Simulation summary

Q: What does r²SCAN+rVV10 give for NbSn4Hg3Ag8Se16 (-111) (space group P1) (remark: perhaps lowered by a distortion)?
A: The surface energy is 0.27 J/m².

Task: estimate the BEEF-vdW result for the (100) surface of YPdBC (space group P4/nmm) (9.3 Å film) (remark: doubtful: it includes the strain energy of another functional's geometry).
Answer: surface energy 1.74 J/m²

Q: What does r2SCAN meta-GGA give for InNi2PbO6 (0001) (space group R3)?
A: The surface energy is 1.22 J/m².

Q: What does r²SCAN+D3(BJ)-ATM give for OsBaF6 (11-20) (space group R-3) (3.7 Å film) (remark: doubtful: it includes the strain energy of another functional's geometry)?
A: The surface energy is 0.34 J/m².

Q: What does r2SCAN meta-GGA give for Sn6Tl6MgRb6 (10-11) (space group R-3)?
A: The surface energy is 0.18 J/m².

Q: What does PET-OMat-S (machine-learned potential) give for MoCrY2CSi2 (010) (space group Cm) (7.4 Å film)?
A: The surface energy is 1.94 J/m².

Q: What does r²SCAN+rVV10 give for AlSr (11-20) (space group R-3m) (4.5 Å film)?
A: The surface energy is 0.76 J/m².

Task: estimate the r²SCAN+rVV10 result for AgScY2 (110) (space group P4/mmm) (9.9 Å film).
Answer: surface energy 1.12 J/m²

Task: estimate the r2SCAN meta-GGA result for Ta2Bi4O11 (010) (space group P-1).
Answer: surface energy 0.59 J/m²

Q: What does r2SCAN meta-GGA give for AlRu2Ge (110) (space group Fm-3m)?
A: The surface energy is 1.96 J/m².

Task: estimate the r²SCAN+rVV10 result for Tl3CdSr4 (114) (space group I4/mmm).
Answer: surface energy 0.67 J/m²

Q: What does r2SCAN meta-GGA give for the (211) surface of NaSrHfNbO6 (space group F-43m)?
A: The surface energy is 1.38 J/m².

Q: What does vdW-DF-cx give for the (001) surface of IrSbTe (space group P213) (9.6 Å film) (remark: doubtful: it includes the strain energy of another functional's geometry)?
A: The surface energy is 1.30 J/m².

Q: What does r2SCAN meta-GGA give for the (103) surface of NdBiO2Cl2 (space group P4mm)?
A: The surface energy is 0.63 J/m².

Task: estimate the r2SCAN meta-GGA result for the (210) surface of B2 MgAg (space group Pm-3m).
Answer: surface energy 1.08 J/m²

Q: What does r2SCAN meta-GGA give for Rh5Y (21-31) (space group P6/mmm)?
A: The surface energy is 2.00 J/m².

Task: estimate the r2SCAN meta-GGA result for UTl2O6 (11-20) (space group P321).
Answer: surface energy 0.65 J/m²

Task: estimate the r2SCAN meta-GGA result for YLiRb2I6 (110) (space group Fm-3m) (remark: perhaps lowered by a distortion).
Answer: surface energy 0.11 J/m²

Task: estimate the r2SCAN meta-GGA result for the (110) surface of Ta3Re (space group P4/mmm).
Answer: surface energy 3.03 J/m²

Q: What does r2SCAN meta-GGA give for Au2MgO4 (100) (space group I41/a) (remark: may be polar)?
A: The surface energy is 1.46 J/m².

Task: estimate the GGA-PBEsol result for the (100) surface of IrAsTe (space group Pmn21) (9.8 Å film).
Answer: surface energy 1.49 J/m²

Q: What does r2SCAN meta-GGA give for the (01-12) surface of Ba3CoNb2O9 (space group P-3m1)?
A: The surface energy is 0.92 J/m².

Task: estimate the r2SCAN meta-GGA result for NiV2TiSi2 (11-20) (space group R-3m) (5.5 Å film) (remark: doubtful).
Answer: surface energy 1.62 J/m²

Q: What does DFT-LDA give for TiSc4O8 (011) (space group Amm2)?
A: The surface energy is 0.97 J/m².

Q: What does r2SCAN meta-GGA give for ThY3SbO5 (015) (space group Imm2)?
A: The surface energy is 0.79 J/m².

Q: What does r2SCAN meta-GGA give for the (001) surface of Zn3Mo2O9 (space group P21/m)?
A: The surface energy is 0.50 J/m².

Q: What does r2SCAN meta-GGA give for Sn2Co4ScGe4 (001) (space group I-42m) (4.1 Å film)?
A: The surface energy is 1.54 J/m².

Task: estimate the r2SCAN meta-GGA result for Ga6PdLa (102) (space group P4/mmm) (Ga-terminated, with Ga and Ga beneath).
Answer: surface energy 0.95 J/m²

Q: What does r2SCAN meta-GGA give for the (011) surface of Fe3O4 (space group Imma) (ending in half a plane of Fe over Fe and 4 O)?
A: The surface energy is 1.37 J/m².

Task: estimate the PET-OMat-S (machine-learned potential) result for InZnBa (010) (space group C2/m) (7.5 Å film).
Answer: surface energy 0.49 J/m²

Q: What does r2SCAN meta-GGA give for defect chalcopyrite mercury gallium sulfide (101) (space group I-4)?
A: The surface energy is 0.45 J/m².

Task: estimate the GGA-PBEsol result for Co2ScLaC2 (100) (space group P-4m2) (no spin).
Answer: surface energy 2.01 J/m²